Simulation summary

formula & space group & method & result \\
\hline
CdSiPAs & Cc & SevenNet-l3i5 (machine-learned potential) & unit cell volume (16 atoms) 372.5 Å³; volume per atom 23.28 Å³ \\
RbKTl$_2$Au$_4$Te$_4$ & C2/m & PET-MAD-S 1.6 (machine-learned potential) & unit cell volume 753.8 Å³; number of formula units Z 2 \\
Ag2Al2TeS3 & C2 & hybrid DFT (HSE06) & unit cell volume 376.5 Å³; number of formula units Z 2 \\
Zn$_3$GeN & Pm-3m & hybrid DFT (HSE06) & unit cell volume 71.95 Å³; number of atoms in the cell 5 \\
Mn$_2$Co$_4$SiGe & P4/mmm & DFT-PBEsol & unit cell volume (8 atoms) 88.12 Å³ \\
Bi2O3 & P42/nmc & DFT (r2SCAN) & unit cell volume 341.8 Å³; number of formula units Z 4 \\
CrHfO$_5$ & Pnna & r²SCAN+rVV10 & unit cell volume 349.7 Å³; number of atoms in the cell 28 \\
Al$_2$TaNbO$_8$ & I-4m2 & MACE-MPA-0 (machine-learned potential) & unit cell volume (24 atoms) 264.2 Å³ \\
NaCa$_2$Cu$_3$Sb$_3$ & P-6m2 & DFT (r2SCAN) & unit cell volume 216.6 Å³; number of formula units Z 1; volume per atom 24.07 Å³ \\
Ho$_8$CoCu$_8$Pb$_7$ & Fmm2 & DFT-PBEsol & unit cell volume (96 atoms) 1998 Å³ \\
MgCu2SnSSe3 & Cm & DFT-PBEsol & unit cell volume (Z = 2) 363.3 Å³ \\
InAl2P2N & I-4m2 & DFT-PBEsol & unit cell volume (12 atoms) 211.6 Å³; volume per atom 17.63 Å³ \\